Computed values

CuAl2-type FeGe2
functional: DFT (PBEsol)
300 K current-weighted mean free path of conduction electrons: 10 nm
absolute value of the transport spin polarization: 0.0 %

MnCu3 in Pm-3m
functional: DFT (PBEsol)
300 K current-weighted mean free path of conduction electrons: 7.4 nm
absolute value of the transport spin polarization: 0.0 %

L10 CoNi in P4/mmm
functional: DFT (PBEsol)
300 K current-weighted mean free path of conduction electrons: 69 nm
spin polarisation of the current towards the majority spin: 86 %